Within r²SCAN, BaRhZn₄ (Pmma, #51) is found to have a bare Drude plasma energy of 3.85 eV, a minimum unscreened ħω_p over polarizations of 2.96 eV, an energy of the lowest plasmon mode of 10.62 eV, a plasmonic figure of merit −ε′/ε″ at 633 nm of 0.58, a solar energy absorption of an opaque layer of 38 % and a luminous transmittance of a 10 nm thick film of 36 %.
Sc₃S₄ (Cmmm, #65) was studied in BEEF-vdW, where its density of states within about 0.4 eV of the Fermi energy equals 0.311 states/eV per atom, its VRH shear modulus G equals 49.43 GPa, its Hill-averaged Young's modulus equals 119.5 GPa and its Poisson's ratio (Hill) equals 0.209.
Within vdW-DF3-opt1, a neutral sulfur vacancy (site 4 of 4) in PbSnS₂ (C2/m, #12) (48-atom supercell, referenced to the pure elements) (remark: doubtful: it includes the strain energy of another functional's geometry) is found to have a formation energy E_f of 2.58 eV.
NbPdGe (P6₃mc, #186) was studied in MVS, where its theoretical VBM–CBM gap equals 0.00 eV.
SrAgLiSi₂ (I4̄m2, #119) was studied in HSE06 (remark: without LO-TO splitting), where its ω_max(Γ) equals 428 cm-1.
Within r²SCAN, BaMgZnGa2 (I-4m2) (+1% uniaxial strain along [110]) is found to have a lowest zone-center optical phonon frequency (negative if imaginary) of 85.52 cm-1.
Within r²SCAN, In₈GaBi₂ (Immm, #71) is found to have a R at λ = 450 nm of 81 %, a R at λ = 550 nm of 82 %, a R at λ = 633 nm of 84 % and a R at λ = 650 nm of 84 %.
Within HSE06, Sr2MnNbO6 (Fm-3m) (started as Fm-3m) is found to have a net magnetization of 0.40 μB per atom.